Computed values

crystal  symmetry  method  result
AgAuF8Na2  Fmmm  LDA  unit-cell volume (48 atoms) 596.8 Å³; volume per atom 12.43 Å³
CMgSeSn  Pmm2  r²SCAN  conventional cell volume (4 atoms) 83.08 Å³
Hf5WOs4  P4/mmm  GGA-PBE  unit cell volume (Z = 1) 175.8 Å³; volume per atom 17.58 Å³
Cu2ScAlS3Se  P1  HSE  cell volume V (8 atoms) 165.7 Å³; volume per atom 20.71 Å³
Al6GaP7  R3m  GFN1-xTB (tight binding)  cell volume V (hexagonal axes, Z = 3) 906.5 Å³
LiLuNiSi  F-43m  LDA  cell volume V 215.7 Å³; number of formula units Z 4
FrRa2Cr2F11  I4/mmm  r2SCAN+U  cell volume (Z = 2) 585.0 Å³
Au2Ba2Na2SeTe3  P1  r²SCAN  unit-cell volume 345.2 Å³; number of formula units Z 1; volume per atom 34.52 Å³
C3Nb2Ti  Immm  PET-MAD-S 1.6 (machine-learned potential)  unit cell volume 130.9 Å³; number of atoms in the cell 12
TaVN2  P3m1  r²SCAN  cell volume 136.6 Å³; number of formula units Z 3
As2Mn2Sr  P-3m1  r²SCAN  cell volume V (Z = 1) 116.2 Å³; volume per atom 23.23 Å³
C2SiZr  P6_3mc  PET-MAD-S 1.6 (machine-learned potential)  unit cell volume 107.3 Å³; number of formula units Z 2; volume per atom 13.41 Å³
HoRh2  Fd-3m  rVV10  unit-cell volume (24 atoms) 435.4 Å³
AgAlMg4  I422  SCAN  volume of the unit cell 243.8 Å³; number of atoms in the cell 12
Mo2BC  Cmcm  r²SCAN  unit cell volume (16 atoms) 165.9 Å³
Hg3SSeTe  Imm2  r²SCAN  unit cell volume 362.6 Å³; number of atoms in the cell 12
InS6Ti3  R-3  MACE-MPA-0 (machine-learned potential)  cell volume V (hexagonal axes, 30 atoms) 691.3 Å³
wurtzite-stannite CdCu2GeS4  -  r²SCAN  volume of the unit cell 316.6 Å³; number of atoms in the cell 16
Bi2CK2Zr2  I4/mmm  r²SCAN  unit cell volume (Z = 2) 393.0 Å³; volume per atom 28.07 Å³
CoCuAl4  I422  PET-OMat-S (machine-learned potential)  unit cell volume 171.4 Å³; number of formula units Z 2
GaMgY  P-62m  r²SCAN  cell volume 202.0 Å³; number of atoms in the cell 9; volume per atom 22.45 Å³
TaVW2  Pmmm  PET-MAD-S 1.6 (machine-learned potential)  unit cell volume (4 atoms) 63.36 Å³; volume per atom 15.84 Å³
CuOP2Y2  C2/m  r²SCAN  unit cell volume (Z = 4) 418.3 Å³; volume per atom 17.43 Å³
B20 MnSi  -  vdW-DF-cx  unit cell volume 90.40 Å³; number of formula units Z 4; volume per atom 11.30 Å³
rhombohedral GeTe  -  LDA  unit cell volume (hexagonal axes, Z = 3) 154.2 Å³
HfPTi2  P4_2/n  r²SCAN  volume of the conventional unit cell (32 atoms) 532.2 Å³
GeRaS3  P2_1/c  r2SCAN+rVV10  cell volume V (Z = 8) 1103 Å³
CdHgS4Zn2  P3m1  GGA-PBE  unit-cell volume 186.1 Å³; number of formula units Z 1; volume per atom 23.26 Å³
Ta2Ni5  Ibam  EAM (force field)  unit cell volume 352.6 Å³; number of atoms in the cell 28
CoF6LiTl2  Fm-3m  r²SCAN  conventional cell volume 549.2 Å³; number of formula units Z 4; volume per atom 13.73 Å³
Cd  P-3m1  r²SCAN  volume of the unit cell 110.9 Å³; number of atoms in the cell 5; volume per atom 22.17 Å³
Ca2SrZn9  R-3m  r²SCAN  cell volume V (hexagonal axes, Z = 3) 679.3 Å³